Simulation summary

DFT-r2SCAN gives Mg on Ga's site next to S on O's site in β-Ga2O3 [C2/m] a metastable triple donor level (3+/2+) above Ev of 1.47 eV, a metastable double donor level (2+/1+) above Ev of 0.11 eV, a metastable donor level (1+/0) above Ev of 1.28 eV and a metastable acceptor level (0/1-) above Ev of 0.96 eV.

DFT-r2SCAN gives a complex of lutetium replacing hafnium and lutetium replacing hafnium in monoclinic HfO2 a metastable double acceptor level (1-/2-) above Ev of 0.27 eV.